First-principles data

## KSbO2 (C2/c, No. 15)
GGA-PBEsol results
volume of the unit cell: 297.0 Å³
number of formula units Z: 4

## LaCu2F6 (lanthanum copper fluoride) (C2/m, No. 12)
SevenNet-l3i5 (machine-learned potential) results
volume of the unit cell (Z = 2): 274.1 Å³

## Mn-Co-Au compound Mn2Co3Au3 (P-4m2, No. 115)
MACE-MPA-0 (machine-learned potential) results
volume of the unit cell (8 atoms): 116.1 Å³

## AgZnScSe3 (silver zinc scandium selenide) (Cm, No. 8)
OFR2 results
volume of the unit cell (Z = 2): 303.8 Å³

## Ta2NbN3 (tantalum niobium nitride) (R32, No. 155)
r²SCAN results
volume of the unit cell (hexagonal axes): 194.4 Å³
number of formula units Z: 3

## Zr2CCl2 (R-3m, No. 166)
r2SCAN+rVV10 results
volume of the unit cell (hexagonal axes): 274.6 Å³
number of formula units Z: 3

## TaSiC2 (P3m1, No. 156)
PET-OMat-S (machine-learned potential) results
volume of the unit cell: 99.21 Å³
number of formula units Z: 2

## LaV2B2 (lanthanum vanadium boride) (I4/mmm, No. 139)
r²SCAN results
volume of the unit cell (Z = 2): 155.2 Å³

## L10 MnRh (P4/mmm, No. 123)
OFR2 results
volume of the unit cell (2 atoms): 26.95 Å³

## CsRbKAt3 (C2/m, No. 12)
GGA-PBEsol results
volume of the unit cell: 1257 Å³
number of atoms in the cell: 24

## CaSb2F8 (C2, No. 5)
r2SCAN+rVV10 results
volume of the unit cell (Z = 2): 323.2 Å³

## ordered LiMg0.5Zn0.5N (R3m, No. 160)
LDA results
volume of the unit cell (hexagonal axes): 172.3 Å³
number of atoms in the cell: 18